Computed values

Crystal; Space group; Case; Theory; Result
Ca₂Pt₄P₃(001); I4̄m2; top layer half a layer of Ca, then Pt and, on the other side, top layer half a layer of Ca, then P; DFT (r2SCAN); "average surface energy 1.22 J/m^2; average of the principal surface stresses (mean of both faces, tension positive) 1.1 N/m"
Ca2MgRh4Ge3; P-4m2; (101) surface, ending in 2 Ca over RhGe and, on the other side, ending in MgRh over RhGe; DFT (r2SCAN); "average surface energy 1.30 J/m^2; average of the principal surface stresses (mean of both faces, tension positive) 1.1 N/m"
ScNi₂Al(111); Fm3̄m; top layer Sc, then Ni and, on the other side, top layer Ni, then Al; DFT (r2SCAN); "average surface energy 1.86 J/m^2; average of the principal surface stresses (mean of both faces, tension positive) 3.2 N/m"
PrCo₂In(100); Pmma; top layer Co, then PrCoIn and, on the other side, top layer PrCoIn, then Co; DFT (r2SCAN); "average surface energy 1.29 J/m^2; average of the principal surface stresses (mean of both faces, tension positive) 1.5 N/m"
Sc2RhB6; Pbam; (100) surface, ending in ScB over B and, on the other side, ending in B over B and Rh; DFT (r2SCAN); "average surface energy 2.93 J/m^2; average of the principal surface stresses (mean of both faces, tension positive) 1.6 N/m"
C15 EuAl₂(110); -; top layer Al, then EuAl and, on the other side, top layer EuAl, then Al; DFT (r2SCAN); "average surface energy 1.22 J/m^2; average of the principal surface stresses (mean of both faces, tension positive) 0.4 N/m"
Hf₃SiN(001); Cmcm; top layer HfSi, then Hf and, on the other side, top layer Hf, then N; DFT (r2SCAN); "average surface energy 2.41 J/m^2; average of the principal surface stresses (mean of both faces, tension positive) 2.9 N/m"
Ag₂Mn₃V₃O₁₂(010); C2/c; top layer Ag₃O₂ (out of Ag₄O₄), then 2 O and, on the other side, top layer AgO₂ (out of Ag₄O₄), then 2 O; DFT (r2SCAN); "average surface energy 0.68 J/m^2; average of the principal surface stresses (mean of both faces, tension positive) 0.8 N/m"
antiperovskite Mn₃SnN(110); Pm3̄m; top layer 2 Mn, then MnSnN and, on the other side, top layer MnSnN, then 2 Mn; DFT (r2SCAN); "average surface energy 1.27 J/m^2; average of the principal surface stresses (mean of both faces, tension positive) 1.3 N/m"
kagome iron monostannide(101̄0); P6/mmm; top layer Sn, then 2 Fe and, on the other side, top layer FeSn, then Sn; DFT (r2SCAN); "average surface energy 1.09 J/m^2; average of the principal surface stresses (mean of both faces, tension positive) 0.8 N/m"
LaRhIn; P-62m; (11-21) surface, ending in half a plane of RhIn over 2 Rh and, on the other side, ending in half a plane of RhIn over La; DFT (r2SCAN); "average surface energy 1.04 J/m^2; average of the principal surface stresses (mean of both faces, tension positive) 0.9 N/m"
defect chalcopyrite zinc selenogallate(110); -; top layer half a layer of GaSe₂, then Se; DFT (r2SCAN); "average surface energy 0.56 J/m^2; energy of filled surface states above the top of the valence band 0.70 eV; average of the principal surface stresses (mean of both faces, tension positive) 0.1 N/m"